Calculated properties

## HfNb2Se6, sheet
HISS results
density of states within about 0.4 eV of the Fermi level: 0.373 states/eV per atom

## Ba₂SrMoO₆ (I4/m)
r2SCAN results
gap slope with pressure: 12.2 meV/GPa
computed gap slope with log volume: -1.37 eV
computed least direct gap slope with log volume: -2.19 eV
hydrostatic bulk modulus: 112 GPa

## Mg₂Zn₄S₄TeSe (Cm)
MACE-MPA-0 (machine-learned potential) results
elastic Debye temperature: 262.2 K

## Sr₂Pd₂Au₁₅ (R-3m)
r2SCAN results
unscreened plasma energy of free electrons: 5.38 eV
least unscreened plasma energy over polarisations: 4.86 eV
plasmonic quality −ε1/ε2 at 633 nm: 0.52
sunlight absorbed by an opaque piece: 35 %
daylight through a 10 nm film: 34 %
width of hyperbolic range: 0.00 eV

## LaTaO₄ (I4₁/a), +3.6% (001) biaxial strain, out-of-plane dimension fixed
HSE06 results
lowest optical phonon at the zone centre (negative if imaginary): 85.31 cm⁻¹

## BaCrSe₂F (P2₁/m)
r2SCAN shifted to the HSE06 gap results
computed onset above band gap: 0.57 eV
onset of direct absorption at 10 per μm: 2.39 eV
direct absorption at 589 nm: 0.00 per μm
efficiency of an ideal solar cell 0.5 μm thick by direct absorption: 13.0 %

## Zr₅Pb₃Te (P6₃/mcm)
r2SCAN results
field gradient Vzz (Pb): 20.4 ×10²¹ V/m²
field gradient's asymmetry (Pb): 0.40
field gradient Vzz (Te): 2.95 ×10²¹ V/m²
field gradient's asymmetry (Te): 0.00

## Ag2Cd2I3Cl3 (Cm)
PBEsol results
mean distance from Cl to its 3 nearest neighbours: 2.653 Å
mean distance from I to its 3 nearest neighbours: 2.851 Å

## NaInS2 (R-3m), electrons
r2SCAN+SOC results
highest power factor over relaxation time (300 K): 8.9 ×10¹⁰ W/(m K² s)
highest power factor over relaxation time (600 K): 25 ×10¹⁰ W/(m K² s)
highest power factor over relaxation time (900 K): 46 ×10¹⁰ W/(m K² s)

## Rb₂HoYSe₄ (P2/m)
HSE06 results
remark: 4f levels left out
computed least direct gap: 2.74 eV

## Ti₃Ru₄Si (R-3m)
r2SCAN results
resistivity times mean free path along worst axis: 331 ×10⁻¹⁶ Ω m²

## BaPuF₆ (R-3m)
r2SCAN+U results
electrons per atom (filled shells, F 2p): 5.6
band centre from the valence band top (filled shells, F 2p): -2.95 eV